* BaIrPtO6 [P312, No. 149]: SevenNet-0 (machine-learned potential) unit-cell volume (9 atoms) 141.0 Å³, volume per atom 15.66 Å³
* Mo2RhPt [P3m1, No. 156]: MACE-MPA-0 (machine-learned potential) volume of the conventional unit cell (Z = 2) 123.0 Å³
* Cs2Th(PO4)2 [I41/amd, No. 141]: r2SCAN meta-GGA volume of the conventional unit cell 918.3 Å³, number of formula units Z 4, volume per atom 17.66 Å³
* WSiO5 [Cc, No. 9]: r2SCAN+U cell volume V 368.5 Å³, number of atoms in the cell 28
* KCuSe [P63/mmc, No. 194]: HSE12 unit cell volume (6 atoms) 147.7 Å³
* Sc2CoP [Amm2, No. 38]: HSE06 hybrid DFT unit cell volume 130.3 Å³, number of atoms in the cell 8, volume per atom 16.29 Å³
* Mn2AgSnS4 [I-42m, No. 121]: MACE-MPA-0 (machine-learned potential) cell volume V (Z = 2) 380.1 Å³
* Heusler LiAg2In: DFT (PBE) unit cell volume 292.8 Å³, number of atoms in the cell 16
* BeZn2S2Se [P3m1]: DFT (PBEsol) conventional cell volume (6 atoms) 111.4 Å³, volume per atom 18.57 Å³
* LaYHfSe5 [P21/c, No. 14]: r2SCAN+rVV10 cell volume V (Z = 4) 767.4 Å³
* Sc3C2 [P-3m1, No. 164]: HSE06 hybrid DFT unit cell volume (5 atoms) 83.60 Å³
* VCr2 [Fd-3m, No. 227]: DFT-LDA conventional cell volume 283.6 Å³, number of formula units Z 8, volume per atom 11.82 Å³
* Ge3ZrO8 [P-42m, No. 111]: DFT (PBEsol) unit cell volume 120.5 Å³, number of atoms in the cell 12
* CaLaPdSn2 [C2/m]: r2SCAN meta-GGA volume of the conventional unit cell 537.4 Å³, number of formula units Z 4
* Hf8C5 [R-3m, No. 166]: MACE-MPA-0 (machine-learned potential) unit cell volume (hexagonal axes, Z = 3) 592.8 Å³
* Nb6C [P-31m, No. 162]: DFT (PBEsol) conventional cell volume 114.9 Å³, number of formula units Z 1